DFT results

CsAu (space group Pm-3m) | AM05 | bulk modulus: 14 GPa
BiSbSTe2 (space group R3m), isolated sheet, 2 layers | PET-OMAD-S+D3(BJ) (machine-learned potential) | cleavage energy: 0.70 J/m²
UFe2GeSi (space group I4mm) | r²SCAN | density: 9.19 g/cm³ | energy above competing phases: 2 meV/atom | cohesive energy: 5.01 eV/atom | states at Fermi level: 0.56 per eV per atom
TlBa2O3F (space group P4/nmm) | r²SCAN | density: 7.04 g/cm³ | energy above competing phases: 17 meV/atom | cohesive energy: 4.63 eV/atom
SrZn2N2 (space group P-3m1) | HSE06 | assured complexity factor of the holes in HSE06: 2.5 | assured density-of-states mass of the holes in HSE06: 1.40 mₑ | least vertical distance from the electrons' band to the next, near its edge, in HSE06, up to 5 eV: 2.57 eV | mean mass of the heavier carrier in HSE06: 0.75 mₑ | contrast between the electrons' and the holes' directions in HSE06: 2.1
rhombohedral graphite (C), isolated sheet, 2 layers | rev-vdW-DF2 | cleavage energy: 0.39 J/m²
Ag8Te5Se3 (space group P1) | PBE | net moment: 0.00 μB per atom
ZrSbAs (space group P4/nmm) | r²SCAN | volume: 22.4 Å³ per atom
Rb2TeI2Cl4 (space group P-1), gap: HSE06, wavelength: 589, thickness: 500 | r2SCAN+rVV10 | calculated Kane energy of the transition across the least direct gap: 2.29 eV
FeCrO4 (space group P2/c) | r2SCAN+U | largest atomic moment: 3.85 μB | magnetisation: 0.00 T | lead of parallel spins over the best other order: -4 meV per magnetic atom
SnS2O6F2 (space group P21/c) | r²SCAN | electronic permittivity: 2.76
LiNiO2 (space group P2/c) | PBE+U | largest atomic moment: 1.63 μB | magnetisation: 0.33 T | size of the spin polarisation at Fermi level: 100 % | lead of parallel spins over the best other order: 8 meV per magnetic atom
Li2Mg3As3 (space group I-4m2) | r²SCAN | volume: 21.6 Å³ per atom
CuInSe2 grown at 650 °C (anion share 1, Cu share 1) with Zn at a doping level of 10^20.7 cm⁻³ | VASP (PBEsol) | log10 of the holes per cm³: 20.89 | acceptor level: 0.0386 eV | log10 of the compensating charge per cm³: 20.08 | supersaturation: -0.182 eV
Mg2Si (space group Fm-3m), +1.5% uniaxial strain along [001] | PBEsol (remark: doubtful: the gap is so narrow that the bands may be crossed or inverted) | calculated band gap: 0.08 eV [expt.: unstrained Mg2Si (antifluorite, Fm-3m): band gap = 0.77 eV (0 K)]
Cs2NiSb2 (space group Pnma) | HSE06 | calculated band gap: 1.52 eV